DFT results

Fe2Pt3Zn (P4/mmm) by r2SCAN → unscreened plasma energy of the conduction electrons 6.43 eV, minimum unscreened ħω_p over polarizations 6.30 eV, −ε′/ε″ (633 nm) 0.04, solar absorptance of an opaque sample 37 %, light transmittance τ_v of a 10 nm layer 18 %, bandwidth of hyperbolic dispersion 0.00 eV